When Ba2CdAs2 in Cmc21 is calculated with r²SCAN, the unit cell volume (20 atoms) is 657.4 Å³.
When intermetallic YHf₂Ir₂ in I4/mmm is calculated with r²SCAN, the unit cell volume is 216.5 Å³ and the number of formula units Z is 2.
We ran HSE on intermetallic TaNbW₂ in Fm3̄m and found that its unit cell volume (16 atoms) is 266.5 Å³ and its volume per atom is 16.66 Å³.
We ran r²SCAN on NaCl-type cadmium telluride and found that its unit cell volume is 225.5 Å³ and its number of formula units Z is 4.
We ran WC on rocksalt yttrium monoselenide in Fm3̄m and found that its unit cell volume is 184.7 Å³ and its number of atoms in the cell is 8.
We ran optB88-vdW on yttrium niobate in P4̄m2 and found that its unit cell volume (Z = 1) is 70.10 Å³.
We ran r2SCAN+U on KCoCrF6 in F-43m and found that its unit cell volume is 493.6 Å³ and its number of formula units Z is 4.
We ran PET-MAD-S 1.6+D3(BJ) (machine-learned potential) on ZnMoN2 in P63/mmc and found that its unit cell volume (Z = 2) is 76.94 Å³.